[LDA] LiZrPt2 (#123): cell volume V = 61.73 Å³, number of atoms in the cell = 4
[PBEsol] Pb3Sn3S4Te2 (#8): cell volume V = 647.7 Å³, number of formula units Z = 2
[PBE] HgZnS2 (#156): cell volume V = 93.67 Å³, number of formula units Z = 1
[r²SCAN] Li4MnH6 (#229): cell volume V = 199.5 Å³, number of formula units Z = 2
[LDA] RuAg2O2F4 (#12): cell volume V (18 atoms) = 245.4 Å³
[r²SCAN] Co3CuAl4 (#47): cell volume V (Z = 1) = 94.61 Å³, volume per atom = 11.83 Å³
[SG4] Zn6S5Se (#21): cell volume V = 472.9 Å³, number of atoms in the cell = 24
[r²SCAN] Na4Ga3Ge3O12(BH4) (P-43n): cell volume V = 753.3 Å³, number of formula units Z = 2
[r²SCAN+rVV10] KHTe2O6F2 (#1): cell volume V = 163.2 Å³, number of formula units Z = 1
[PET-OMat-S (machine-learned potential)] HfZr6RuN8 (P2/m): cell volume V = 188.5 Å³, number of formula units Z = 1
[SG4] RuNiCu5Al (#25): cell volume V (Z = 1) = 94.76 Å³
[r²SCAN] TlScO2 (#166): cell volume V (hexagonal axes) = 175.1 Å³, number of formula units Z = 3
[r²SCAN+rVV10] Bi3Se4 (#166): cell volume V (hexagonal axes) = 610.7 Å³, number of formula units Z = 3
[r²SCAN] Cs2Au2Si (#15): cell volume V = 695.6 Å³, number of atoms in the cell = 20
[r²SCAN+rVV10] gratonite (Pb9As4S15): cell volume V (hexagonal axes) = 2135 Å³, number of atoms in the cell = 84
[r²SCAN] ThMnAsN (#129): cell volume V (8 atoms) = 152.2 Å³